Calculated properties

We ran MACE-MPA-0 (machine-learned potential) on AgK2NaO2 (P-4m2) and found that its conventional cell volume is 107.6 Å³ and its number of atoms in the cell is 6.
When Cu2O5S (C2/m) is calculated with MACE-MPA-0 (machine-learned potential), the conventional cell volume is 400.0 Å³ and the number of formula units Z is 4.
When N2SeZr2 (Immm) is calculated with r2SCAN, the conventional cell volume is 179.9 Å³ and the number of atoms in the cell is 10.
We ran r2SCAN on Na6O6W (R-3) and found that its conventional cell volume (hexagonal axes) is 499.2 Å³ and its number of atoms in the cell is 39.
We ran r2SCAN on LiSm2Te5Y (P2/c) and found that its conventional cell volume (72 atoms) is 2418 Å³.
When Mg3O2S (P-3m1) is calculated with revTPSS, the conventional cell volume is 72.12 Å³ and the number of atoms in the cell is 6.
We ran r2SCAN on Al8As9Zn (P3m1) and found that its conventional cell volume (Z = 1) is 410.9 Å³.
We ran r2SCAN on Al4CoCuTa2 (R-3m) and found that its conventional cell volume (hexagonal axes) is 349.2 Å³, its number of atoms in the cell is 24 and its volume per atom is 14.55 Å³.